1. trigonal Ba4Ir2O9 [P-3m1], T = 300 K: r2SCAN (remark: metallic, and in good metals electrons carry most of the heat; the lattice part leaves out scattering by electrons, so may be too high) phonon thermal conductivity along the a axis 2.2 W m⁻¹ K⁻¹, lattice contribution to the b-axis thermal conductivity 2.2 W m⁻¹ K⁻¹, c-axis phonon thermal conductivity kph 1.5 W m⁻¹ K⁻¹
2. rock-salt ScS [Fm-3m], at 600 K: r2SCAN (remark: metallic, and in good metals electrons carry most of the heat; by r2SCAN, their part is 22 W/(m K) at 300 K; the lattice part leaves out scattering by electrons, so may be too high) lattice thermal conductivity κL 16 W m⁻¹ K⁻¹, lattice thermal conductivity κl in the absence of isotopic disorder 16 W m⁻¹ K⁻¹, κ_lat (grain size 100 nm) 8.5 W m⁻¹ K⁻¹, thermal diffusivity of the lattice 7.2 mm²/s, constant-volume volumetric heat capacity ρc_v 2.28 MJ/(m³ K), anharmonic phonon linewidth as a percentage of phonon frequency (weighted by heat capacity) 4.3